r2SCAN predicts that Ag at infinite dilution in Ti2AlN in #194 (remark: it replaces Al) has a solution enthalpy at the solid solubility limit of 0.46 eV and a ΔV of 2.7 Å³ per solute atom.

r2SCAN predicts that Rh at infinite dilution in β-ditantalum nitride (remark: it replaces Ta) has a solution enthalpy at the solid solubility limit of 2.50 eV and a ΔV of -0.2 Å³ per solute atom.

r2SCAN predicts that a dilute Mg solute in BaRu2Ge2 in Fddd (remark: it replaces Ba) has a solution enthalpy at the solid solubility limit of 1.30 eV and a ΔV of -8.3 Å³ per solute atom.

r2SCAN gives Ca at infinite dilution in TiSi2-type titanium digermanide (remark: it replaces Ti) a solution enthalpy at the solid solubility limit of 2.38 eV and a ΔV of 15.3 Å³ per solute atom.